DFT results

DFT-r2SCAN predicts that La2PtAuAl6 (P4mm) has a distance to the convex hull of 0.0 meV/atom, an energy of cohesion of 4.68 eV atom⁻¹, a DOS at E_F of 0.40 per eV per atom, a γ_band of 9.5 mJ/(mol K²), a density of 6.69 g/cm^3 and a formation energy per atom including spin-orbit coupling of -0.832 eV atom⁻¹.
DFT-r2SCAN predicts that B1 Ga1 Mn1 (Cmmm, orthorhombic) has a vibrational entropy at 50 K of 4.5 J/(mol K), a vibrational entropy at 100 K of 18.6 J/(mol K), a vibrational entropy at 200 K of 46.5 J/(mol K), a vibrational entropy at 298 K of 68.4 J/(mol K), a vibrational entropy at 600 K of 114.3 J/(mol K) and a vibrational entropy at 1000 K of 150.6 J/(mol K).